1. InRuLi₂ (F4̄3m, cubic): DFT (PBEsol) E_form 0.01 eV/atom
2. Cd2Zn2SeTe3 (Amm2): hybrid DFT (HSE06) E_form -0.63 eV/atom
3. PtPdW (Cmcm, orthorhombic): DFT (PBEsol) E_form -0.27 eV/atom
4. CsNi(CO3)2 (C2/c): r2SCAN+U E_form -1.48 eV/atom
5. In2Al5As7 (I-4m2): AM05 (remark: doubtful: it includes the strain energy of another functional's geometry) E_form -0.33 eV/atom
6. PbPd₂Y₂ (P4/mbm, tetragonal): DFT (r2SCAN) E_form -0.90 eV/atom
7. Ru₃Ti₂Sb₂ (R3m, rhombohedral): hybrid DFT (HSE06) E_form -0.82 eV/atom
8. CaLaAu2 (Amm2): DFT (r2SCAN) E_form -0.87 eV/atom
9. MoAgKBr₆ (C2/c, monoclinic): r2SCAN+U+rVV10 E_form -0.90 eV/atom
10. Ge₂Si₅C (Cmm2, orthorhombic): DFT (PBEsol) E_form 0.23 eV/atom
11. BiAlAu₂ (R3̄m, rhombohedral): DFT (r2SCAN) E_form -0.14 eV/atom
12. CoNiO₃ (P1̄, triclinic): r2SCAN+U E_form -1.04 eV/atom
13. Pr3Ni6Si2 (Im-3m): DFT (r2SCAN) E_form -0.48 eV/atom
14. TiKS₂ (R3m, rhombohedral): DFT (r2SCAN) E_form -1.58 eV/atom
15. Ga₂ZnPdY (I4̄m2, tetragonal): DFT (r2SCAN) E_form -0.68 eV/atom
16. LuPdSi (P63/mmc): DFT (PBEsol) E_form -0.95 eV/atom
17. Al₂Ag₃Cu₃ (P2₁/m, monoclinic), 2:2 superlattice: OFR2 (remark: doubtful: it includes the strain energy of another functional's geometry) E_form -0.06 eV/atom
18. ZnFe₆Sc₁₂ (Im3̄, cubic): DFT (r2SCAN) E_form 0.00 eV/atom
19. Bi₄Ca₁₀O₃ (I4/mmm, tetragonal): r2SCAN+rVV10 E_form -1.75 eV/atom
20. Cu₂Co₅V (I4/mmm, tetragonal): rMS-RPBEl (remark: doubtful: it includes the strain energy of another functional's geometry) E_form 0.02 eV/atom
21. SnNpK₂O₆ (Fm3̄m, cubic): r2SCAN+U E_form -2.44 eV/atom
22. L12 Co₃Nb (Pm3̄m, cubic): DFT (PBEsol) E_form -0.21 eV/atom; vs experiment: Co3Nb (phase not stated): formation enthalpy = -14.1 kcal/mol (298 K)
23. Ca8Ni3Pb (Pm): DFT (PBEsol) E_form -0.14 eV/atom
24. Ga6AlSn (P4/mmm): DFT (r2SCAN) E_form 0.17 eV/atom
25. Rb₃Sn₂S₂O₈Cl₃ (C2/m, monoclinic): DFT (r2SCAN) E_form -1.76 eV/atom
26. MnCuSrGe₂ (C2, monoclinic): DFT (r2SCAN) (remark: not the ground state; doubtful) E_form -0.42 eV/atom
27. Cr₄UC₄ (I4/m, tetragonal): DFT (r2SCAN) E_form -0.14 eV/atom
28. Li5AlS4 (Pmmn): DFT (r2SCAN) E_form -1.50 eV/atom
29. C₁₀H₆F₂N₄ (P1̄, triclinic): r2SCAN+rVV10 E_form -0.12 eV/atom
30. Pb₃SrSe₄ (Cmmm, orthorhombic): DFT (r2SCAN) E_form -1.10 eV/atom
31. Ir₂Ba₃O₇ (I4/mmm, tetragonal): DFT (r2SCAN) E_form -1.97 eV/atom
32. BeLi₂F₄ (R3̄, rhombohedral): r2SCANh E_form -3.37 eV/atom; vs experiment: formation enthalpy = -543.4 kcal/mol (298 K)